Computed values

Ni₂P₂O₇ (space group P3̄1m, No. 162) was studied in r2SCAN+U, where its cell volume V (11 atoms) equals 129.0 Å³.